{"compound": "ordered RbI0.75Br0.25", "space_group": "Cmmm, orthorhombic", "method": "r2SCAN+rVV10", "minimum rubidium–bromine bond distance d_min [angstrom]": 3.51, "minimum rubidium–iodine bond distance d_min [angstrom]": 3.60}
{"compound": "Sr3CrTa2O9", "space_group": "P-3m1, trigonal", "method": "r2SCAN+U", "minimum tantalum–oxygen bond distance d_min [angstrom]": 1.96, "minimum chromium–oxygen bond distance d_min [angstrom]": 1.98, "minimum strontium–oxygen bond distance d_min [angstrom]": 2.77}
{"compound": "Pu2SeS2", "space_group": "Immm, orthorhombic", "method": "r2SCAN+rVV10", "minimum plutonium–sulfur bond distance d_min [angstrom]": 2.78, "minimum plutonium–selenium bond distance d_min [angstrom]": 2.93}
{"compound": "MgMn2V4O12", "space_group": "C2, monoclinic", "method": "r2SCAN+U", "minimum vanadium–oxygen bond distance d_min [angstrom]": 1.65, "minimum manganese–oxygen bond distance d_min [angstrom]": 2.03, "minimum magnesium–oxygen bond distance d_min [angstrom]": 2.07}
{"compound": "YAgW2O8", "space_group": "P-1, triclinic", "method": "r2SCAN", "minimum tungsten–oxygen bond distance d_min [angstrom]": 1.76, "minimum silver–oxygen bond distance d_min [angstrom]": 2.20, "minimum yttrium–oxygen bond distance d_min [angstrom]": 2.26}
{"compound": "C11H14N2O4", "space_group": "P-1, triclinic", "method": "r2SCAN+rVV10", "minimum hydrogen–oxygen bond distance d_min [angstrom]": 0.99, "minimum carbon–hydrogen bond distance d_min [angstrom]": 1.08, "minimum oxygen–nitrogen bond distance d_min [angstrom]": 1.22, "minimum carbon–nitrogen bond distance d_min [angstrom]": 1.28, "minimum carbon–oxygen bond distance d_min [angstrom]": 1.33, "closest C–C contact distance [angstrom]": 1.38}
{"compound": "ZrTaAs", "space_group": "I4/mmm, tetragonal", "method": "r2SCAN", "closest Ta–Ta contact distance [angstrom]": 2.76, "minimum zirconium–arsenic bond distance d_min [angstrom]": 2.77}
{"compound": "PaTeClO6", "space_group": "Imma", "method": "r2SCAN", "minimum chlorine–oxygen bond distance d_min [angstrom]": 1.69, "minimum tellurium–oxygen bond distance d_min [angstrom]": 1.91, "minimum protactinium–oxygen bond distance d_min [angstrom]": 2.09}
{"compound": "Ce4C2IBr4", "space_group": "C2/m, monoclinic", "method": "r2SCAN+rVV10", "closest C–C contact distance [angstrom]": 1.41, "minimum cerium–carbon bond distance d_min [angstrom]": 2.28, "minimum cerium–bromine bond distance d_min [angstrom]": 2.99, "minimum cerium–iodine bond distance d_min [angstrom]": 3.30}
{"compound": "MoPt8", "space_group": "I4/mmm, tetragonal", "method": "r2SCAN", "closest Pt–Pt contact distance [angstrom]": 2.70, "minimum molybdenum–platinum bond distance d_min [angstrom]": 2.73}
{"compound": "Na2PbPuI8", "space_group": "P2/m", "method": "r2SCAN+U", "minimum plutonium–iodine bond distance d_min [angstrom]": 3.01, "minimum sodium–iodine bond distance d_min [angstrom]": 3.08, "minimum lead–iodine bond distance d_min [angstrom]": 3.15}
{"compound": "Ca8AuIn2", "space_group": "C2/m", "method": "r2SCAN", "minimum calcium–gold bond distance d_min [angstrom]": 3.08, "minimum calcium–indium bond distance d_min [angstrom]": 3.21}
{"compound": "Sc4C2BiSb", "space_group": "P-6m2", "method": "r2SCAN", "minimum scandium–carbon bond distance d_min [angstrom]": 2.30, "minimum scandium–antimony bond distance d_min [angstrom]": 3.06, "minimum scandium–bismuth bond distance d_min [angstrom]": 3.18}
{"compound": "AlSiP3", "space_group": "Pnma", "method": "r2SCAN", "closest P–P contact distance [angstrom]": 2.18, "minimum silicon–phosphorus bond distance d_min [angstrom]": 2.24, "minimum aluminum–phosphorus bond distance d_min [angstrom]": 2.46}
{"compound": "Pd4Cu2Al", "space_group": "P1, triclinic", "method": "r2SCAN", "minimum palladium–aluminum bond distance d_min [angstrom]": 2.56, "minimum palladium–copper bond distance d_min [angstrom]": 2.56, "closest Cu–Cu contact distance [angstrom]": 2.58}
{"compound": "BaCu2As2", "space_group": "P4/nmm", "method": "r2SCAN", "minimum copper–arsenic bond distance d_min [angstrom]": 2.52, "minimum barium–copper bond distance d_min [angstrom]": 3.33}
{"compound": "ZrGeO4", "space_group": "I41/amd", "method": "r2SCAN", "minimum germanium–oxygen bond distance d_min [angstrom]": 1.74, "minimum zirconium–oxygen bond distance d_min [angstrom]": 2.13}
{"compound": "Li2SnF6", "space_group": "P-31m, trigonal", "method": "r2SCAN", "minimum tin–fluorine bond distance d_min [angstrom]": 1.98, "minimum lithium–fluorine bond distance d_min [angstrom]": 2.00}
{"compound": "K3EuGe3O8(OH)2", "space_group": "Pnma, orthorhombic", "method": "r2SCAN", "minimum oxygen–hydrogen bond distance d_min [angstrom]": 1.00, "minimum germanium–oxygen bond distance d_min [angstrom]": 1.71, "minimum europium–oxygen bond distance d_min [angstrom]": 2.25, "minimum potassium–oxygen bond distance d_min [angstrom]": 2.70}
{"compound": "YIn3Te4", "space_group": "R-3m, rhombohedral", "method": "r2SCAN+rVV10", "minimum indium–tellurium bond distance d_min [angstrom]": 3.05, "minimum yttrium–tellurium bond distance d_min [angstrom]": 3.09}
{"compound": "La2SbTe", "space_group": "Pmmn, orthorhombic", "method": "r2SCAN+rVV10", "minimum lanthanum–antimony bond distance d_min [angstrom]": 3.19, "minimum lanthanum–tellurium bond distance d_min [angstrom]": 3.25}
{"compound": "Tl3TeCl7", "space_group": "Cm, monoclinic", "method": "r2SCAN+rVV10", "minimum tellurium–chlorine bond distance d_min [angstrom]": 2.53, "minimum thallium–chlorine bond distance d_min [angstrom]": 2.83}
{"compound": "TlBiCdCl6", "space_group": "P-31c, trigonal", "method": "r2SCAN+rVV10", "minimum cadmium–chlorine bond distance d_min [angstrom]": 2.63, "minimum bismuth–chlorine bond distance d_min [angstrom]": 2.72, "minimum thallium–chlorine bond distance d_min [angstrom]": 3.15}
{"compound": "FeVSe4", "space_group": "P2_1/m, monoclinic", "method": "r2SCAN+rVV10", "minimum iron–selenium bond distance d_min [angstrom]": 2.39, "minimum vanadium–selenium bond distance d_min [angstrom]": 2.47}